Simulation summary

barium yttrium gallium telluride Ba₂YGaTe₅ (No. 36), vacant Y site, in the growth that favours it most; r²SCAN+rVV10 with HSE06 band edges; formation energy (EF = Eg/2) 1.65 eV
Ag2BeSnS4 (I-4), Li on Be's site, in the growth that favours it most; r²SCAN with HSE06 band edges; formation energy (EF = Eg/2) 0.28 eV
olivine-type Mg₂GeSe₄, Ge-on-Mg antisite, site 4a at 0 0 0, in the growth that favours it most; r²SCAN with HSE06 band edges (remark: further charges may be stable); formation energy (EF = Eg/2) 0.47 eV
In2O(PO4) (P-1), O vacancy, site 2i at 0.26 0.99 0.04, in the growth that favours it most; r²SCAN with HSE06 band edges (remark: further charges may be stable); formation energy (EF = Eg/2) 0.67 eV